| compound | symmetry | theory | result |
|---|---|---|---|
| MgSc₃O | Pmmm | rMS-RPBEl | unit cell volume 96.10 Å³; number of atoms in the cell 5 |
| HgGeH₆ | Fm3̄m | r²SCAN+D3(BJ) | unit cell volume 377.9 Å³; number of atoms in the cell 32 |
| Cs4Fe2O3Te2 | P-3m1 | r²SCAN+rVV10 | unit cell volume 332.2 Å³; number of formula units Z 1 |
| Zr₂GeSiO₈ | Cmm2 | PBEsol | unit cell volume 254.1 Å³; number of formula units Z 2 |
| CoZnCrO4 | Imma | PBE+U | unit cell volume (Z = 4) 287.6 Å³; volume per atom 10.27 Å³ |
| Cs2Ga2Te5 | C2/c | PBEsol | unit cell volume 1426 Å³; number of formula units Z 4; volume per atom 39.62 Å³ |
| MgZrAuAg | F4̄3m | MS-PBEl | unit cell volume (16 atoms) 299.5 Å³; volume per atom 18.72 Å³ |
| Y₈PtCu₂ | C2/m | r2SCAN | unit cell volume (22 atoms) 575.7 Å³ |
| Zr₆AlSiC₄ | P6̄m2 | optB88-vdW | unit cell volume 187.1 Å³; number of formula units Z 1 |
| BaTiNb2O8 | P-3m1 | PET-OMAD-S (machine-learned potential) | unit cell volume (12 atoms) 201.5 Å³ |
| SrPbSe₂ | P4/mmm | LDA | unit cell volume 112.6 Å³; number of atoms in the cell 4 |
| Ti₄CoAg₃ | P4/mmm | r2SCAN | unit cell volume (8 atoms) 129.6 Å³ |
| Mg₃Mn₉O₁₆ | C2 | PBE+U | unit cell volume 641.2 Å³; number of formula units Z 2; volume per atom 11.45 Å³ |
| Sr₅Au₄Ge | P4/mmm | r2SCAN | unit cell volume (Z = 1) 278.0 Å³ |
| Cs₂AgRhCl₆ | Fm3̄m | vdW-DF-C09 | unit cell volume 1012 Å³; number of atoms in the cell 40 |
| orthorhombic palladium diselenide | Pbca | vdW-DF3-opt2 | unit cell volume (Z = 4) 240.2 Å³ |
| Na2ZnS2 | Ibam | r2SCAN | unit cell volume 417.0 Å³; number of atoms in the cell 20 |
| lead hafnium oxide (PbHfO₃) | P2₁/m | TPSS | unit cell volume (10 atoms) 151.1 Å³; volume per atom 15.11 Å³ |
| In2Ga2P3As | R3m | PET-OMAD-S (machine-learned potential) | unit cell volume (hexagonal axes) 561.8 Å³; number of atoms in the cell 24 |
| Na2La4Ta2S11O | P1 | PBEsol | unit cell volume (Z = 1) 438.5 Å³ |
| In3Al4P3As4 | R3m | PBE+D3(BJ) | unit cell volume (hexagonal axes, Z = 3) 1018 Å³ |
| 2H-aluminium phosphide | - | r²SCAN+D4 | unit cell volume 81.23 Å³; number of atoms in the cell 4; volume per atom 20.31 Å³ |
| MnCoFe₅Ni | P4/mmm | MEAM (force field) | unit cell volume (Z = 1) 93.91 Å³; volume per atom 11.74 Å³ |
| Ti₂WAl₃ | Cmmm | PBEsol | unit cell volume (12 atoms) 184.8 Å³; volume per atom 15.40 Å³ |